Simulation summary

Task: estimate the HSE result for C₁₀H₁₃BiI₂O₂ in C2/c, No. 15.
Answer: calculated band gap 3.6 eV